1. Y2Ni12P7 in P-6: r2SCAN+rVV10 unit cell volume (21 atoms) 254.1 Å³
2. CuPt-ordered In2PAs: SevenNet-l3i5 (machine-learned potential) unit cell volume (hexagonal axes, 12 atoms) 336.4 Å³
3. hafnium monosilicide in P6_3/mmc: LDA unit cell volume (4 atoms) 75.86 Å³
4. Ca3MgAsSe2Cl in Immm: PBE0 unit cell volume (Z = 2) 397.5 Å³